First-principles data

With r²SCAN, we obtain for ordered Rb$_3$TeSe$_{0.5}$S$_{0.5}$ (P3, no. 143) a static dielectric constant ε$_0$ of 6.8.

Calculations on Pd$_8$CeLa$_3$Cd$_4$ (R$\bar{3}$m, no. 166) with PET-OMat-S (machine-learned potential) yield a bulk modulus B$_0$ of 66 GPa.

Calculations on AlNi$_2$BiO$_6$ (P4/nmm, no. 129) with r2SCAN+U+rVV10 yield a maximum on-site magnetic moment of 1.38 Bohr magnetons, a magnetization of 0.00 T, a magnitude of the spin polarization at the Fermi level of 0.00 % and an E(lowest non-FM order) − E(FM) of -10 meV per magnetic atom.

Calculations on CePbNa$_2$Se$_4$ (P2/m, no. 10) with r2SCAN+rVV10 yield an average Na Bader charge of 0.86 e, an average Pb Bader charge of 0.95 e, an average Ce Bader charge of 1.85 e and an average Se Bader charge of -1.13 e.

Calculations on PuTlNa$_2$Cl$_8$ (P2/m, no. 10) with r2SCAN+rVV10 shifted to the HSE06 gap yield a calculated absorption onset energy minus bandgap of 0.27 eV, an absorption threshold for vertical transitions at α = 10 μm⁻¹ of 4.79 eV, an α at 589 nm (direct transitions only) of 0.31 per μm and a maximum theoretical PV efficiency for a 0.5-micrometer-thick absorber (direct absorption only) of 14.6 %.

Calculations on Ga$_2$Mg (Pbam, no. 55) with r²SCAN yield an elastic constant C$_{11}$ of 92.7 GPa, an elastic constant C$_{12}$ of 39.2 GPa, an elastic constant C$_{13}$ of 46.6 GPa, an elastic constant C$_{22}$ of 116 GPa, an elastic constant C$_{23}$ of 31.0 GPa and an elastic constant C$_{33}$ of 108 GPa.

Calculations on Ga$_4$La (I4/mmm, no. 139) with r²SCAN yield a maximum ρλ over the transport axes of 40.0 ×10⁻¹⁶ Ω m².

With r2SCAN+rVV10, we obtain for C$_{30}$H$_{34}$ (P$\bar{1}$, no. 2) a bulk modulus B$_0$ of 10 GPa.